Crystal, Space group, System, Method, Remark, Result
Cu2GaSc3, P4/mmm, -, r2SCAN meta-GGA, -, plasma frequency ω_p 4.20 eV; root mean square (RMS) electron velocity on the Fermi surface 4.33 ×10⁵ m/s; product of electrical resistivity ρ and carrier mean free path λ 12.6 ×10⁻¹⁶ Ω m²; lowest plasma frequency ω_p 3.55 eV; maximum plasma frequency 4.49 eV; resistivity–mean free path product along the best axis 11.3 ×10⁻¹⁶ Ω m²
CaCu6Ga2, P4/mmm, -, r2SCAN meta-GGA, -, V/N 14.8 A^3/atom
Au3Ca2Ga4Rh, P-4m2, -, r2SCAN meta-GGA, -, D(E_F) with spin-orbit interaction 0.34 per eV per atom
NaPbF3, R3c, -, r2SCAN meta-GGA, -, average atomic basin volume of sodium from Bader analysis 7.9 Å3; average atomic basin volume of lead from Bader analysis 23.3 Å3; average atomic basin volume of fluorine from Bader analysis 15.9 Å3
NaO12Pu3Rb4, Im-3m, -, r2SCAN meta-GGA, -, n-type DOS effective mass 1.5 m0; conduction band effective density of states N_c at room temperature 4.8e+19 cm^-3; energy separation to the next conduction band of the same spin 0.44 eV; separation between E_c↑ and E_c↓ 0.34 eV; hole effective mass 5.7 m0; density of states effective mass of holes 3.5 m0
zircon O4TbV, -, -, LAK, -, ΔE_f -3.34 eV atom⁻¹
FeV2TeO5, Cm, -, rVV10, -, ΔE_f -1.67 eV atom⁻¹
La2Ge2Se, R-3m, -, AM05, -, density of states within about 0.2 eV of the Fermi energy 0.382 states/eV per atom
NaTaO3/AgTaO3 heterojunction (substrate: SrTiO3(001)), -, -, a dielectric-dependent hybrid with spin–orbit coupling, this method failed a lab check: barrier for electrons, conduction band offset of AgTaO3 with respect to NaTaO3 -0.253 eV
SrY2O4, Pnma, interstitial Y, r2SCAN with HSE06 band edges, further charges may be stable, "zero-phonon line energy E_ZPL for capture of a hole by the defect with charge +2 4.48 eV; structural relaxation energy after a defect of charge +2 captures a hole 0.88 eV; E_em (radiative h⁺ capture, initial charge +2) 3.60 eV; emission FWHM at room temperature for hole capture in charge state +2 0.59 eV"
Ni3PdTi3, P6_3/m, -, r2SCAN meta-GGA, -, mean Bader effective charge Q_B of Ti 1.32 e; mean Bader effective charge Q_B of Ni -0.74 e; mean Bader effective charge Q_B of Pd -1.73 e
KNiO2, P-1, -, r2SCAN meta-GGA, -, computed min. direct gap 1.33 eV
B2GaRh5Zr2, P4/mbm, -, r2SCAN meta-GGA, -, real part of the dielectric constant at a wavelength of 633 nm 4.1; ε″(633 nm) 23
gamma′-Co3Ta, -, uniaxial strain ∥ [111]: +3%, GGA-PBEsol, -, "density of states within about 0.2 eV of the Fermi energy 1.043 states/eV per atom; ⟨v_F⟩ 2.433 10⁵ m/s; E_strain 14.15 meV per atom; uniaxial stress (+ tensile, − compressive) 12.93 GPa"
Au3Pt2, R-3m, "(10-11) surface, slab thickness = 4.9 Å", HSE06 hybrid DFT, -, computed band-gap energy 0.00 eV
Ta0.9Zn0.1O2.35 on top of 4H-SiC, -, -, r2SCAN with hybrid band edges, a learned potential made the glass, ΔE_v (barrier for holes from 4H-SiC into Ta0.9Zn0.1O2.35) 2.098 eV
Ag2AlPd2, I4/mmm, -, r2SCAN meta-GGA, -, Pd 4d PDOS at E_F (states/eV/Pd atom) 0.17; Ag 4d PDOS at E_F (states/eV/Ag atom) 0.035; Al 3p PDOS at E_F (states/eV/Al atom) 0.31
Al3CuLa2Pt4, P-4m2, -, r2SCAN meta-GGA, -, occupation n_5d per La atom 2.1; normalized first moment of the occupied La 5d projected density of states about E_F -2.86 eV; occupation n_4f per La atom 0.2; normalized first moment of the occupied La 4f projected density of states about E_F -2.27 eV; occupation n_5d per Pt atom 9.0; normalized first moment of the occupied Pt 5d projected density of states about E_F -3.83 eV
Ru2Y13, P-1, -, r2SCAN meta-GGA, -, maximum sphere-projected spin moment 0.12 Bohr magnetons
F4MnSn, I4_1md, -, r2SCAN with spin–orbit coupling, -, magnetocrystalline anisotropy constant 0.062 MJ/m³; magnetic anisotropy ΔE 0.037 meV per magnetic atom
BrF8H2Sr, P-1, -, r2SCAN meta-GGA, -, energy above hull (E_hull) 95 meV per atom; cohesion energy 3.18 eV atom⁻¹; mass density 3.31 g cm⁻³
At2Br, C2, "2D sheet, 1L nanosheet", rVV10, -, direction-averaged hole mass m_h (harmonic mean) 1.042 m0
Au4La3Y, P4/mmm, -, r2SCAN meta-GGA, -, La 5d PDOS at E_F (states/eV/La atom) 1.01; La 4f PDOS at E_F (states/eV/La atom) 0.13; Y 4d PDOS at E_F (states/eV/Y atom) 0.74; Au 5d PDOS at E_F (states/eV/Au atom) 0.090
KTaS5, P21/c, -, r2SCAN meta-GGA, -, ΔE_f -0.95 eV atom⁻¹
AsBiCa2K2, P4mm, +1.5% equibiaxial strain in (001), SevenNet-0 (machine-learned potential), -, E_strain 1.411 meV per atom; mean in-plane stress σ_∥ (positive = tensile) 0.392 GPa
InPdY, P-62m, -, r2SCAN meta-GGA, -, mean phonon frequency ⟨ω⟩ for Y atoms 122 cm^-1; mean phonon frequency ⟨ω⟩ for Pd atoms 108 cm^-1; mean phonon frequency ⟨ω⟩ for In atoms 113 cm^-1
CaInIr, P-62m, -, r2SCAN meta-GGA, -, D(E_F) with spin-orbit interaction 0.42 per eV per atom
monolayer antimonene on Au(111), -, -, r2SCAN+rVV10 with HSE06 band edges, "this method failed a lab check: a barrier's change between two contacts, against spectra", electron injection barrier 0.771 eV; hole injection barrier 0.698 eV
TaIr, Cmcm, -, GGA-PBEsol, -, density of states within about 0.2 eV of the Fermi energy 0.598 states/eV per atom; ⟨v_F⟩ 4.033 10⁵ m/s; shear modulus (VRH average) 95.80 GPa; E_VRH 258.1 GPa; polycrystalline Poisson's ratio ν (Hill average) 0.347; longitudinal sound velocity v_l (polycrystalline) 4.616 km/s
Mg4STe3, Cm, -1% biaxial strain in the (001) plane, PBEsol+D3(BJ), -, E_strain 0.821 meV per atom; mean in-plane stress σ_∥ (positive = tensile) -0.445 GPa
AuCa3Cu, C2/m, -, r2SCAN meta-GGA, "metallic, and in good metals electrons carry most of the heat", ratio of bulk to shear moduli (K/G) 2.82; longitudinal sound velocity v_L 3.31 km/s; transverse speed of sound 1.62 km/s; average sound velocity 1.82 km/s; Debye temperature T_D 180 K; amorphous limit of the lattice thermal conductivity 0.40 W/(m K)
BErNiRh2, P4/mmm, "(212) surface, without spin polarization", r2SCAN meta-GGA, -, WF 4.16 eV